First-principles data

Within r2SCAN, Sc₂O₂BrCl (#25) is found to have an O rms vibrational amplitude per axis at 0 K of 5.4 pm, an O rms vibrational amplitude per axis at 300 K of 9.0 pm, a Cl rms vibrational amplitude per axis at 0 K of 6.2 pm, a Cl rms vibrational amplitude per axis at 300 K of 13.9 pm, a Sc rms vibrational amplitude per axis at 0 K of 4.2 pm and a Sc rms vibrational amplitude per axis at 300 K of 8.5 pm. Ba₃(BO₃)As (#194) was studied in r2SCAN, where its B rms vibrational amplitude per axis at 0 K equals 5.5 pm, its B rms vibrational amplitude per axis at 300 K equals 8.6 pm, its O rms vibrational amplitude per axis at 0 K equals 6.3 pm, its O rms vibrational amplitude per axis at 300 K equals 10.3 pm, its As rms vibrational amplitude per axis at 0 K equals 4.8 pm and its As rms vibrational amplitude per axis at 300 K equals 10.7 pm. Cd₃ZnTe₄ (#121) was studied in r2SCAN, where its Zn rms vibrational amplitude per axis at 0 K equals 5.1 pm, its Zn rms vibrational amplitude per axis at 300 K equals 13.5 pm, its Cd rms vibrational amplitude per axis at 0 K equals 4.8 pm, its Cd rms vibrational amplitude per axis at 300 K equals 14.6 pm, its Te rms vibrational amplitude per axis at 0 K equals 4.2 pm and its Te rms vibrational amplitude per axis at 300 K equals 12.2 pm. Within r2SCAN, AgInS2 (Pna21) is found to have a S rms vibrational amplitude per axis at 0 K of 5.5 pm, a S rms vibrational amplitude per axis at 300 K of 12.6 pm, an Ag rms vibrational amplitude per axis at 0 K of 5.7 pm, an Ag rms vibrational amplitude per axis at 300 K of 18.4 pm, an In rms vibrational amplitude per axis at 0 K of 4.3 pm and an In rms vibrational amplitude per axis at 300 K of 12.1 pm. WMo₃Se₈ (#187) was studied in r2SCAN, where its Se rms vibrational amplitude per axis at 0 K equals 3.7 pm, its Se rms vibrational amplitude per axis at 300 K equals 7.5 pm, its Mo rms vibrational amplitude per axis at 0 K equals 3.2 pm, its Mo rms vibrational amplitude per axis at 300 K equals 6.8 pm, its W rms vibrational amplitude per axis at 0 K equals 2.7 pm and its W rms vibrational amplitude per axis at 300 K equals 6.6 pm.